compound, space group, theory, result
MgV2O5, "Pmmn, #59", r2SCAN+U, unit cell volume (16 atoms) 185.3 Å³
ZnHg3Te4, "R3m, #160", GGA-PBEsol, unit cell volume (hexagonal axes) 787.8 Å³; number of formula units Z 3
CsK2InCl4, "P2/m, #10", DFT-LDA, unit cell volume (Z = 1) 244.8 Å³
Pb2HfZrO6, P4/mmm, MACE-MPA-0 (machine-learned potential), unit cell volume (10 atoms) 146.4 Å³
LaZnNS, "R3m, #160", r2SCAN+rVV10, "unit cell volume (hexagonal axes, 12 atoms) 280.1 Å³"
KAuC2N2, "R-3, #148", MACE-MPA-0 (machine-learned potential), unit cell volume (hexagonal axes) 1272 Å³; number of formula units Z 9
RbSbTe2, R3m, HSE06 hybrid DFT, "unit cell volume (hexagonal axes, 12 atoms) 449.1 Å³; volume per atom 37.42 Å³"
double perovskite Ba2ErNbO6, -, r2SCAN meta-GGA, unit cell volume 596.4 Å³; number of atoms in the cell 40
chalcopyrite CdSnAs2, -, r2SCAN meta-GGA, unit cell volume 454.0 Å³; number of formula units Z 4
zincblende MgSe, "F-43m, #216", GGA-PBEsol, unit cell volume (8 atoms) 209.2 Å³; volume per atom 26.15 Å³
IrSn3S, "C2/c, #15", r2SCAN+rVV10, unit cell volume 943.6 Å³; number of atoms in the cell 40
Pd2P, "Cmc2_1, #36", r2SCAN meta-GGA, unit cell volume 351.8 Å³; number of atoms in the cell 24; volume per atom 14.66 Å³
gamma′-Pt3Al, -, GGA-PBE, unit cell volume (4 atoms) 60.20 Å³
AlAs, "P4_2/mnm, #136", GGA-PBEsol, unit cell volume 192.4 Å³; number of atoms in the cell 8; volume per atom 24.05 Å³
TaAl6, "C2/m, #12", EAM (force field), unit cell volume (Z = 2) 233.5 Å³
perovskite CdSnO3, -, MACE-MPA-0 (machine-learned potential), unit cell volume (20 atoms) 251.0 Å³